Calculated properties

cubic zirconium mononitride, ε_biax = +1.6% in the (110) plane, all other strains zero
functional: r2SCAN meta-GGA
electrical resistivity at 300 K: 17.1 μΩ cm
observed: unstrained ZrN (Fm-3m): resistivity = 13.5 μΩ cm (298 K, conductivity)